Calculated properties

crystal, space group, case, theory, result
Zr3Ti4, P63/m, -, r2SCAN, convex hull distance ΔE_hull 50 meV per atom; cohesive energy (E_coh) 5.07 eV atom⁻¹; D(EF) 1.10 per eV per atom; unrenormalised electronic heat capacity coefficient 18.13 mJ/(mol K²); ρ_calc 5.53 g/cm3
V₃Se₂, No. 139, -, PBEsol+DMFT, electronic specific heat coefficient 9.190 mJ/(mol K²)
YCa, No. 164, -, r2SCAN, convex hull distance ΔE_hull 43 meV per atom; cohesive energy (E_coh) 3.06 eV atom⁻¹; D(EF) 0.75 per eV per atom; unrenormalised electronic heat capacity coefficient 3.54 mJ/(mol K²); ρ_calc 2.87 g/cm3
CaCu2Ga3, P6/mmm, -, PET-OMAD-S (machine-learned potential), lowest Γ-point phonon frequency excluding acoustic modes (imaginary reported as negative) 55.14 cm^-1; αV/3 (300 K) 21.38 ppm/°C; in-plane (⊥ c) coefficient of linear thermal expansion at 300 K 18.78 ppm/°C; αc at 300 K 26.57 ppm/°C; Grüneisen constant γ at 300 K 1.952; Cp(300 K) 148.98 J/(mol K)
RhAgGeS₄, No. 74, -, r2SCAN, vibrational contribution to the entropy at 50 K 16.8 J/(mol K); vibrational contribution to the entropy at 100 K 54.6 J/(mol K); vibrational contribution to the entropy at 200 K 130.9 J/(mol K); vibrational contribution to the entropy at 298 K 189.7 J/(mol K); vibrational contribution to the entropy at 600 K 303.8 J/(mol K); vibrational contribution to the entropy at 1000 K 391.3 J/(mol K)
NiCoAs, No. 189, -, PBEsol+DMFT, electronic specific heat coefficient 8.175 mJ/(mol K²)
Pb₃SnMo₁₂, No. 202, -, PBEsol+DMFT, electronic specific heat coefficient 25.33 mJ/(mol K²)
GaVTa, No. 74, -1% isotropic strain within the (100) plane, PBEsol+DMFT, electronic specific heat coefficient 6.390 mJ/(mol K²)